DFT results

According to DFT (PBEsol), PrLuSe3 in Cmcm, #63 has a cell volume of 509.0 Å³ and a number of formula units Z of 4.

At the r2SCAN+rVV10 level, HgSe in P42/m shows a cell volume (Z = 4) of 240.2 Å³.

At the AM05 level, Ba5Ta4O15 in P-3m1, #164 shows a cell volume of 341.3 Å³ and a number of formula units Z of 1.

At the PET-OMAD-S (machine-learned potential) level, HfW in Fd-3m shows a cell volume of 283.8 Å³ and a number of atoms in the cell of 16.

According to r2SCAN+rVV10, Cs3RuCl7 in P4/mbm, #127 has a cell volume of 691.0 Å³ and a number of formula units Z of 2.

According to HSE06 hybrid DFT, Ba2SrThTe7 in Imm2, #44 has a cell volume of 833.4 Å³ and a number of atoms in the cell of 22.

At the r2SCAN meta-GGA level, NaInW2O8 in P2/c, #13 shows a cell volume (24 atoms) of 295.7 Å³ and a volume per atom of 12.32 Å³.

At the r2SCAN meta-GGA level, L12 NbCo3 in Pm-3m, #221 shows a cell volume of 46.73 Å³ and a number of atoms in the cell of 4.